Computed values

1. L10 CoPt in P4/mmm, Sc substituting for Co, 1 in 16: r²SCAN (remark: doubtful: it includes the strain energy of another functional's geometry) energy of substitution -2.54 eV
2. rhombohedral Ga4 Hg1 Sb4 Te1 in R3m, substitutional tin impurity at the antimony site (site 3 of 4), 1 in every 16 substituted: rVV10 (remark: doubtful: it includes the strain energy of another functional's geometry) energy of substitution 0.50 eV
3. alpha-zinc orthovanadate, substitutional iridium impurity at the zinc site (site 2 of 2), 1 in every 6 substituted: PBEsol energy of substitution 3.56 eV
4. orthorhombic B2 Mo5 P1 in Fmmm, substitutional selenium impurity at the phosphorus site, 1 in every 4 substituted: r²SCAN energy of substitution 2.34 eV
5. wurtzite-stannite Cu2ZnGeS4 in Pmn21, Se substituting for S (site 2 of 3), 1 in 16: PBEsol energy of substitution 0.42 eV
6. tetragonal Mn₂FeNi intermetallic in I4̄m2, substitutional cobalt impurity at the manganese site (site 1 of 2), 1 in every 16 substituted: PET-OMat-S (machine-learned potential) (remark: doubtful: it relaxed to a cell whose proportions differ from the given one's by over 8%) energy of substitution 0.29 eV
7. GaAl2N2P in P1, Sc substituting for Al (site 3 of 4), 1 in 8: r²SCAN energy of substitution -1.51 eV
8. cubic lanthanum gold antimonide La₃Au₃Sb₄ in I4̄3d, substitutional mercury impurity at the gold site, 1 in every 12 substituted: PBEsol (remark: doubtful) energy of substitution 1.04 eV
9. CsCl-type cobalt aluminide, substitutional lead impurity at the aluminum site, 1 in every 16 substituted: BEEF-vdW energy of substitution 3.96 eV
10. orthorhombic Cd1 Cu2 S4 Si1 in Pmn2₁, substitutional antimony impurity at the silicon site, 1 in every 4 substituted: optB86b-vdW (remark: doubtful: it includes the strain energy of another functional's geometry) energy of substitution 2.45 eV
11. antiferrodistortive STO, substitutional ruthenium impurity at the strontium site, 1 in every 8 substituted: SevenNet-l3i5 (machine-learned potential) energy of substitution 9.52 eV
12. A15 Nb3Si in Pm-3n, Mg substituting for Nb, 1 in 24: r2SCAN+rVV10 energy of substitution 0.97 eV